Compound, Space group, System, Theory, Remark, Result
tetragonal Pd2RuSc3, #123, -, r2SCAN, -, Bader partial charge averaged over Sc sites 1.56 e; Bader partial charge averaged over Ru sites -1.71 e; Bader partial charge averaged over Pd sites -1.48 e
Co2NiAl2, R3m, -, EAM (force field), -, elastic stiffness constant C44 34.15 GPa; Poisson's ratio (Hill) 0.365; polycrystalline longitudinal elastic wave velocity v_l 5.623 km s⁻¹; polycrystalline transverse sound velocity 2.589 km s⁻¹; Debye temperature derived from elastic moduli 372.3 K
cubic Cr4InMnS8, #216, for T = 300 K, r2SCAN, -, cubic force at classical thermal amplitudes (% of harmonic) 18; percentage contribution of four-phonon processes to the scattering of heat-carrying phonons 4; 100 × κ_C/(κ_P + κ_C) 2
monoclinic ordered In0.25Al0.75N, #8, -, "r²SCANh, of the electrons alone, at long wavelengths", -, Δn 0.062; n 2.152
AgRhF5, C2/c, -, HSE06, -, magnitude of the largest Rh magnetic moment within atomic spheres 0.53 μB
C6H8CdN6O6, P21/c, -, r²SCAN + spin-orbit coupling, -, spin splitting ΔE_VB 0.00 meV; k-linear spin-splitting coefficient of the valence band 0.00 eV Å; magnitude of the conduction-band spin splitting 0.00 meV; spin-splitting coefficient α_CB 0.00 eV Å
"YAl0.5Sc0.5O3/SrGeO3 heterostructure, (001) orientation, at the in-plane lattice constant of SrTiO3", -, -, a dielectric-dependent hybrid + spin-orbit coupling, -, valence-band offset (first layer minus the second layer) -0.114 eV; calculated E_g(first layer) 6.756 eV; calculated E_g(second layer) 2.206 eV
orthorhombic MgCu2SiSe4, #31, -, r2SCAN, -, temperature coefficient of the valence band edge at 300 K (fixed lattice) 0.02 meV/K; fixed-lattice zero-point renormalisation of the valence band edge 23 meV; electron–phonon renormalisation of the valence band maximum at 300 K with fixed lattice parameters 22 meV
monoclinic Cr2P3TeO12, #9, -, r²SCAN+U, -, formation enthalpy -2.17 eV/atom
trigonal RhMnSrO6, #149, -, r2SCAN, -, mean atomic volume 13.1 Å³ per atom
β-gallium(III) oxide, -, defect pair of a lithium substitutional on gallium and a hafnium substitutional on gallium (Li_Ga–Hf_Ga), r2SCAN, -, (+2/+1) defect level above the top of the valence band -0.11 eV; (+1/0) defect level above the top of the valence band 0.01 eV; acceptor ionization energy (0/-1) 0.43 eV
K2TcF6, P-3m1, -, r2SCAN, -, modulus of rigidity 16.4 GPa; elastic modulus 42.3 GPa; Poisson coefficient 0.29; volumetric mass density 3.62 g/cm3; bulk modulus of elasticity 32.8 GPa; A_U 0.26
tetragonal PdLa5Te4, #139, -, r²SCAN+rVV10, -, tellurium 5s occupation number per atom 1.6; barycentre of the filled part of the Te 5s band referenced to the Fermi energy -12.14 eV; tellurium 5p occupation number per atom 4.4; barycentre of the filled part of the Te 5p band referenced to the Fermi energy -3.88 eV
LiCa2C3H, P4/mbm, -, r2SCAN, -, d_NN(C–C) 1.32 Å; Li–H nearest-neighbor distance 1.87 Å; Ca–H nearest-neighbor distance 2.49 Å
trigonal ordered Ta1.5Nb0.5GaB, #156, -, r2SCAN, -, g(E_F) 0.22 per eV per atom
amorphous (Al2O3)0.549(Y2O3)0.221(SrO)0.23, -, -, r²SCAN+rVV10, a learned potential made the glass; this method failed its lab check; its conductivities tend to be low, "thermal conductivity (Allen-Feldman, 300 K) 0.939 W/(m K); α(300 K) 0.416 mm²/s"